Computed values

PBE, for the best-conducting or the mean polarisation gives CaIn2Sn2 [Cmmm, #65] (wavelength: 300, thickness: 10) a lowest plasmon energy (best-conducting or mean polarization) of 11.89 eV. When unstrained GaP (F-43m) is measured, the smallest direct gap is 2.9 eV (300 K). SCAN predicts that zinc-blende GaP [F-43m] (+1.2% biaxial strain in the (001) plane) has a calculated direct gap Eg,dir of 1.966 eV. PBEsol predicts that Al2O3: α-Al2O3 with 1 C, 1 N and 1 O added, and 2 Al removed, in charge state −1, structure 054df7 has an E_rel (start = 0) of 0.05 eV. r²SCAN predicts that Rb2WO4 (rubidium tungstate) [C2/m, #12] has a magnetic moment per atom of 0.00 μB/atom.